Calculated properties

[PBE] yttrium scandium nitride (YSc2N3) (space group P-3m1, #164): unit cell volume (Z = 1) = 75.49 Å³, volume per atom = 12.58 Å³
[r²SCAN] zirconium nickel germanide (ZrNiGe) (space group P-62m, #189): volume of the unit cell (9 atoms) = 140.2 Å³
[PBE] sodium vanadium chloride (Na2V3Cl8) (space group R-3m, #166) (remark: not the ground state): unit cell volume (hexagonal axes) = 929.0 Å³, number of formula units Z = 3, volume per atom = 23.82 Å³
[PBE] MgZn2S2Se (space group F222, #22): unit cell volume (24 atoms) = 534.0 Å³
[r²SCAN] ThCr2Si2-type SmCo2P2: volume of the conventional unit cell = 142.9 Å³, number of formula units Z = 2
[HSE06] AlTe (aluminium monotelluride) (space group P63/mmc, #194): unit cell volume = 271.1 Å³, number of formula units Z = 4
[r²SCAN] NbON (niobium(V) oxynitride) (space group Fdd2, #43): volume of the unit cell = 518.9 Å³, number of formula units Z = 16
[PBEsol] yttrium silver telluride (YAgTe2) (space group P3m1, #156): cell volume (4 atoms) = 121.4 Å³
[r²SCAN] ScBrO2 (space group R-3m, #166): unit cell volume (hexagonal axes, Z = 3) = 178.2 Å³
[r²SCAN] MgGdCu2 intermetallic (space group Fm-3m, #225): volume of the conventional unit cell (Z = 4) = 294.7 Å³
[PBE] Ga4NP3 (space group P-4m2, #115): unit cell volume (Z = 1) = 146.2 Å³
[r²SCAN] Sr4Pt4GeP3 (space group R3, #146): conventional cell volume (hexagonal axes, Z = 3) = 805.3 Å³
[r2SCAN+rVV10] SbCNS3F6 (space group P-1, #2): conventional cell volume = 373.4 Å³, number of atoms in the cell = 24
[r²SCAN] radium yttrium silver sulfide (Ra2YAg5S6) (space group C2/m, #12): unit-cell volume (Z = 2) = 671.7 Å³
[PET-OMat-S (machine-learned potential)] uranium gold silicide (UAu2Si2) (space group P4/nmm, #129) (remark: not the ground state): unit-cell volume = 189.5 Å³, number of atoms in the cell = 10
[HSEsol] ZrRh5 intermetallic (space group P2/m, #10): volume of the conventional unit cell = 85.22 Å³, number of atoms in the cell = 6, volume per atom = 14.20 Å³
[PET-OMAD-S+D3(BJ) (machine-learned potential)] Al4SeS3 (space group P3m1, #156): volume of the unit cell (8 atoms) = 169.7 Å³
[r2SCAN+rVV10] zinc gallium chloride (ZnGaCl4) (space group P-1, #2): unit-cell volume = 308.3 Å³, number of formula units Z = 2
[rev-vdW-DF2] NbS2 (niobium(IV) sulfide) (space group P-6m2, #187): unit cell volume = 62.04 Å³, number of atoms in the cell = 3, volume per atom = 20.68 Å³
[r²SCAN] chromium sulfide (Cr3S4) (space group I41/amd, #141): volume of the conventional unit cell = 509.0 Å³, number of atoms in the cell = 28, volume per atom = 18.18 Å³
[WC] Zr2PdAu (space group Fm-3m): volume of the conventional unit cell = 301.7 Å³, number of atoms in the cell = 16
[r²SCAN] FePd9Sn2 intermetallic (space group P4/mmm, #123): conventional cell volume (12 atoms) = 185.9 Å³
[r²SCAN] CaCoO3 (space group Cmcm): cell volume V (20 atoms) = 197.8 Å³, volume per atom = 9.890 Å³
[MACE-MPA-0+D3(BJ) (machine-learned potential)] RbK4AuBi2 intermetallic (space group R-3m, #166): unit cell volume (hexagonal axes, Z = 3) = 899.7 Å³
[r²SCAN] ScWMo2 intermetallic (space group P4/nmm, #129): conventional cell volume = 140.6 Å³, number of formula units Z = 2
[PBE+D4] Bi2Te3 (dibismuth tritelluride) (space group R-3m, #166): unit cell volume (hexagonal axes) = 504.1 Å³, number of atoms in the cell = 15, volume per atom = 33.60 Å³
[r²SCAN] lanthanum yttrium aluminum oxide (La2YAlO6) (space group R-3, #148): unit cell volume (hexagonal axes, 30 atoms) = 391.2 Å³
[r²SCAN] hafnium cobalt copper germanide (Hf2CoCuGe2) (space group P3m1, #156): unit cell volume = 93.90 Å³, number of atoms in the cell = 6
[r2SCAN+D3(BJ)] niobium tungsten sulfide (NbW2S6) (space group Cm, #8): unit cell volume (18 atoms) = 328.6 Å³, volume per atom = 18.26 Å³
[r2SCAN+D3(BJ)] C14H8Te2 (space group P21/c, #14): volume of the unit cell (Z = 2) = 618.1 Å³, volume per atom = 12.88 Å³
[PBE] HfZrNiAl (space group F-43m): unit-cell volume = 281.3 Å³, number of atoms in the cell = 16
[PBEsol] ZnZrO3 (zinc zirconate) (space group Pnma, #62): conventional cell volume = 226.8 Å³, number of atoms in the cell = 20